barium zirconate (Imma, orthorhombic), electrons in the conduction band by HSE06 + SOC => peak thermoelectric power factor per relaxation time at 300 K for a thermopower magnitude of 100 μV/K or more 12 ×10¹⁰ W/(m K² s)
TlTbSe<sub>2</sub> (R-3m, rhombohedral), holes in the valence band by DFT-HSE06 => peak relaxation-time-normalized power factor at 300 K 2.3 ×10¹⁰ W/(m K² s), peak relaxation-time-normalized power factor at 600 K 6.5 ×10¹⁰ W/(m K² s), peak relaxation-time-normalized power factor at 900 K 12 ×10¹⁰ W/(m K² s)
Y<sub>4</sub>C<sub>7</sub> (P2<sub>1</sub>/c, monoclinic), electrons in the conduction band by r²SCAN + SOC (remark: The undoped crystal's own electrons and holes change the coefficient by 10 μV/K or more up to 10¹⁹ per cm³ at 300 K, up to 10¹⁹ at 600 K and up to 10²⁰ at 900 K, and the second set's often at heavier doping and lower temperature too. Those values hang on the gap, and on giving electrons and holes the same relaxation time. r2SCAN usually makes a gap too narrow. HSE06 gives these bands a gap of 0.33 eV) => peak thermoelectric power factor per relaxation time at 600 K for a thermopower magnitude of 100 μV/K or more 11 ×10¹⁰ W/(m K² s), peak thermoelectric power factor per relaxation time at 900 K for a thermopower magnitude of 100 μV/K or more 22 ×10¹⁰ W/(m K² s)
beta-Si3N4 (P63/m), holes by HSE06 + SOC => peak relaxation-time-normalized power factor at 300 K 8.3 ×10¹⁰ W/(m K² s), peak relaxation-time-normalized power factor at 600 K 21 ×10¹⁰ W/(m K² s), peak relaxation-time-normalized power factor at 900 K 37 ×10¹⁰ W/(m K² s)
GaAlO<sub>2</sub> (R-3m, rhombohedral), holes in the valence band by HSE06 + SOC => peak relaxation-time-normalized power factor at 300 K 17 ×10¹⁰ W/(m K² s), peak relaxation-time-normalized power factor at 600 K 24 ×10¹⁰ W/(m K² s), peak relaxation-time-normalized power factor at 900 K 25 ×10¹⁰ W/(m K² s)
YRh3Si2 (Imma), holes by r²SCAN + SOC (remark: The undoped crystal's own electrons and holes change the coefficient by 10 μV/K or more up to 10²¹ per cm³ at 300 K, up to 10²¹ at 600 K and up to 10²¹ at 900 K, and the second set's often at heavier doping and lower temperature too. Those values hang on the overlap, and on giving electrons and holes the same relaxation time) => peak relaxation-time-normalized power factor at 300 K 1.3 ×10¹⁰ W/(m K² s), peak relaxation-time-normalized power factor at 600 K 3.8 ×10¹⁰ W/(m K² s), peak relaxation-time-normalized power factor at 900 K 6.4 ×10¹⁰ W/(m K² s)
CaHfSiO<sub>5</sub> (C2/c, monoclinic), holes in the valence band by HSE06 + SOC => peak relaxation-time-normalized power factor at 300 K 29 ×10¹⁰ W/(m K² s), peak relaxation-time-normalized power factor at 600 K 35 ×10¹⁰ W/(m K² s), peak relaxation-time-normalized power factor at 900 K 38 ×10¹⁰ W/(m K² s)
hafnium disulfide (Fd-3m, cubic), holes in the valence band by r²SCAN + SOC (remark: The undoped crystal's own electrons and holes change the coefficient by 10 μV/K or more up to 10¹⁸ per cm³ at 900 K, and the second set's often at heavier doping and lower temperature too. Those values hang on the gap, and on giving electrons and holes the same relaxation time. r2SCAN usually makes a gap too narrow. HSE06 gives these bands a gap of 1.37 eV) => peak relaxation-time-normalized power factor at 300 K 10 ×10¹⁰ W/(m K² s), peak relaxation-time-normalized power factor at 600 K 32 ×10¹⁰ W/(m K² s), peak relaxation-time-normalized power factor at 900 K 54 ×10¹⁰ W/(m K² s)
pyrargyrite (silver thioantimonite) (R3c, rhombohedral), holes in the valence band by r²SCAN + SOC => peak relaxation-time-normalized power factor at 300 K 3.2 ×10¹⁰ W/(m K² s), peak relaxation-time-normalized power factor at 600 K 8.6 ×10¹⁰ W/(m K² s), peak relaxation-time-normalized power factor at 900 K 15 ×10¹⁰ W/(m K² s)
CsCu<sub>2</sub>ICl<sub>2</sub> (P2<sub>1</sub>/m, monoclinic), holes in the valence band by r²SCAN + SOC => peak relaxation-time-normalized power factor at 300 K 4.7 ×10¹⁰ W/(m K² s), peak relaxation-time-normalized power factor at 600 K 5.0 ×10¹⁰ W/(m K² s), peak relaxation-time-normalized power factor at 900 K 5.2 ×10¹⁰ W/(m K² s)
CdGaSbSe (R3m, rhombohedral), electrons in the conduction band by HSE06 + SOC => peak relaxation-time-normalized power factor at 300 K 1.0 ×10¹⁰ W/(m K² s), peak relaxation-time-normalized power factor at 600 K 4.0 ×10¹⁰ W/(m K² s), peak relaxation-time-normalized power factor at 900 K 14 ×10¹⁰ W/(m K² s)
Y<sub>2</sub>ZnTiO<sub>6</sub> (P2<sub>1</sub>/c, monoclinic), holes in the valence band by r²SCAN + SOC => peak relaxation-time-normalized power factor at 300 K 33 ×10¹⁰ W/(m K² s), peak relaxation-time-normalized power factor at 600 K 41 ×10¹⁰ W/(m K² s), peak relaxation-time-normalized power factor at 900 K 43 ×10¹⁰ W/(m K² s)
Zr<sub>3</sub>O<sub>3</sub>N<sub>2</sub> (Cm, monoclinic), electrons in the conduction band by r²SCAN + SOC => peak relaxation-time-normalized power factor at 300 K 9.7 ×10¹⁰ W/(m K² s), peak relaxation-time-normalized power factor at 600 K 29 ×10¹⁰ W/(m K² s), peak relaxation-time-normalized power factor at 900 K 45 ×10¹⁰ W/(m K² s)
wurtzite beryllium sulfide, electrons in the conduction band by HSE06 + SOC => peak relaxation-time-normalized power factor at 300 K 25 ×10¹⁰ W/(m K² s), peak relaxation-time-normalized power factor at 600 K 75 ×10¹⁰ W/(m K² s), peak relaxation-time-normalized power factor at 900 K 130 ×10¹⁰ W/(m K² s)
Ag<sub>2</sub>HgGeS<sub>4</sub> (Pc, monoclinic), electrons in the conduction band by r²SCAN + SOC (remark: The undoped crystal's own electrons and holes change the coefficient by 10 μV/K or more up to 10¹⁸ per cm³ at 900 K, and the second set's often at heavier doping and lower temperature too. Those values hang on the gap, and on giving electrons and holes the same relaxation time. r2SCAN usually makes a gap too narrow. HSE06 gives these bands a gap of 1.54 eV) => peak relaxation-time-normalized power factor at 300 K 1.4 ×10¹⁰ W/(m K² s), peak relaxation-time-normalized power factor at 600 K 3.9 ×10¹⁰ W/(m K² s), peak relaxation-time-normalized power factor at 900 K 6.9 ×10¹⁰ W/(m K² s)
InGa<sub>5</sub>As<sub>4</sub> (R3m, rhombohedral), electrons in the conduction band by r²SCAN + SOC (remark: The undoped crystal's own electrons and holes change the coefficient by 10 μV/K or more up to 10²¹ per cm³ at 300 K, up to 10²¹ at 600 K and up to 10²¹ at 900 K, and the second set's often at heavier doping and lower temperature too. Those values hang on the overlap, and on giving electrons and holes the same relaxation time. r2SCAN can close a real gap. HSE06 gives these bands no gap) => peak relaxation-time-normalized power factor at 600 K 0.82 ×10¹⁰ W/(m K² s), peak relaxation-time-normalized power factor at 900 K 1.5 ×10¹⁰ W/(m K² s)
Ba2SrS3 (Immm), holes by r²SCAN + SOC => peak relaxation-time-normalized power factor at 300 K 29 ×10¹⁰ W/(m K² s), peak relaxation-time-normalized power factor at 600 K 69 ×10¹⁰ W/(m K² s), peak relaxation-time-normalized power factor at 900 K 92 ×10¹⁰ W/(m K² s)
SrHfTeO6 (P-31c), electrons by r²SCAN + SOC => peak thermoelectric power factor per relaxation time at 300 K for a thermopower magnitude of 100 μV/K or more 4.0 ×10¹⁰ W/(m K² s)
sodium tetrafluoroaurate (I4/mcm, tetragonal), holes in the valence band by HSE06 + SOC => peak relaxation-time-normalized power factor at 300 K 23 ×10¹⁰ W/(m K² s), peak relaxation-time-normalized power factor at 600 K 35 ×10¹⁰ W/(m K² s), peak relaxation-time-normalized power factor at 900 K 38 ×10¹⁰ W/(m K² s)
α-AlF3 (R-3c), holes by r²SCAN + SOC (remark: The holes are so heavy that they may hop rather than move in bands, which the calculation assumes) => peak relaxation-time-normalized power factor at 300 K 26 ×10¹⁰ W/(m K² s), peak relaxation-time-normalized power factor at 600 K 42 ×10¹⁰ W/(m K² s), peak relaxation-time-normalized power factor at 900 K 45 ×10¹⁰ W/(m K² s)
TmP5 (P21/m), electrons by DFT-HSE06 => peak relaxation-time-normalized power factor at 300 K 4.1 ×10¹⁰ W/(m K² s), peak relaxation-time-normalized power factor at 600 K 11 ×10¹⁰ W/(m K² s), peak relaxation-time-normalized power factor at 900 K 21 ×10¹⁰ W/(m K² s)
LaTiO2N (I212121), holes by HSE06 + SOC => peak relaxation-time-normalized power factor at 300 K 15 ×10¹⁰ W/(m K² s), peak relaxation-time-normalized power factor at 600 K 29 ×10¹⁰ W/(m K² s), peak relaxation-time-normalized power factor at 900 K 42 ×10¹⁰ W/(m K² s)
tin tungstate (P2<sub>1</sub>/c, monoclinic), electrons in the conduction band by HSE06 + SOC => peak relaxation-time-normalized power factor at 300 K 8.2 ×10¹⁰ W/(m K² s), peak relaxation-time-normalized power factor at 600 K 12 ×10¹⁰ W/(m K² s), peak relaxation-time-normalized power factor at 900 K 15 ×10¹⁰ W/(m K² s)
AgC<sub>5</sub>O<sub>3</sub>NH<sub>4</sub>S (C2, monoclinic), electrons in the conduction band by r²SCAN + SOC => peak relaxation-time-normalized power factor at 300 K 11 ×10¹⁰ W/(m K² s), peak relaxation-time-normalized power factor at 600 K 17 ×10¹⁰ W/(m K² s), peak relaxation-time-normalized power factor at 900 K 18 ×10¹⁰ W/(m K² s)
calcium hydride bromide (P4/nmm, tetragonal), holes in the valence band by r²SCAN + SOC => peak relaxation-time-normalized power factor at 300 K 7.2 ×10¹⁰ W/(m K² s), peak relaxation-time-normalized power factor at 600 K 29 ×10¹⁰ W/(m K² s), peak relaxation-time-normalized power factor at 900 K 50 ×10¹⁰ W/(m K² s)
tetragonal cesium azide (I4/mcm, tetragonal), holes in the valence band by HSE06 + SOC => peak relaxation-time-normalized power factor at 300 K 23 ×10¹⁰ W/(m K² s), peak relaxation-time-normalized power factor at 600 K 27 ×10¹⁰ W/(m K² s), peak relaxation-time-normalized power factor at 900 K 25 ×10¹⁰ W/(m K² s)
MgZn<sub>7</sub>O<sub>8</sub> (Cm, monoclinic), electrons in the conduction band by HSE06 + SOC => peak relaxation-time-normalized power factor at 300 K 2.1 ×10¹⁰ W/(m K² s), peak relaxation-time-normalized power factor at 600 K 5.9 ×10¹⁰ W/(m K² s), peak relaxation-time-normalized power factor at 900 K 11 ×10¹⁰ W/(m K² s)
Zn2P2Se6 (R-3), electrons by r²SCAN + SOC => peak relaxation-time-normalized power factor at 300 K 10 ×10¹⁰ W/(m K² s), peak relaxation-time-normalized power factor at 600 K 33 ×10¹⁰ W/(m K² s), peak relaxation-time-normalized power factor at 900 K 55 ×10¹⁰ W/(m K² s)
LiGaSi<sub>2</sub>O<sub>6</sub> clinopyroxene (C2/c, monoclinic), holes in the valence band by HSE06 + SOC => peak relaxation-time-normalized power factor at 300 K 14 ×10¹⁰ W/(m K² s), peak relaxation-time-normalized power factor at 600 K 23 ×10¹⁰ W/(m K² s), peak relaxation-time-normalized power factor at 900 K 27 ×10¹⁰ W/(m K² s)
lithium orthoborate (P2<sub>1</sub>/c, monoclinic), electrons in the conduction band by HSE06 + SOC => peak relaxation-time-normalized power factor at 300 K 3.7 ×10¹⁰ W/(m K² s), peak relaxation-time-normalized power factor at 600 K 10 ×10¹⁰ W/(m K² s), peak relaxation-time-normalized power factor at 900 K 18 ×10¹⁰ W/(m K² s)
Li<sub>2</sub>SnSe<sub>3</sub> (Cc, monoclinic), holes in the valence band by r²SCAN + SOC => peak relaxation-time-normalized power factor at 300 K 5.1 ×10¹⁰ W/(m K² s), peak relaxation-time-normalized power factor at 600 K 13 ×10¹⁰ W/(m K² s), peak relaxation-time-normalized power factor at 900 K 19 ×10¹⁰ W/(m K² s)
La<sub>2</sub>Ag<sub>2</sub>O<sub>2</sub>SeS (P4mm, tetragonal), electrons in the conduction band by HSE06 + SOC => peak relaxation-time-normalized power factor at 300 K 2.2 ×10¹⁰ W/(m K² s), peak relaxation-time-normalized power factor at 600 K 5.9 ×10¹⁰ W/(m K² s), peak relaxation-time-normalized power factor at 900 K 9.6 ×10¹⁰ W/(m K² s)